compound & symmetry & theory & result \\
\hline
Cu$_{2}$HgSiSe$_{2}$Te$_{2}$ & No. 42 & LDA & cell volume V 765.2 Å³; number of atoms in the cell 32 \\
Ti$_{4}$C & No. 166 & r2SCAN & unit cell volume (hexagonal axes, 15 atoms) 225.5 Å³ \\